DFT results

crystal, symmetry, case, theory, distance from lead to the furthest atom in its first coordination sphere [angstrom], (001) out-of-plane strain [%]
Pb4Cd2Te5Se, C2/m, -2% biaxial strain in the (001) plane, DFT-r2SCAN, 3.316, 2.044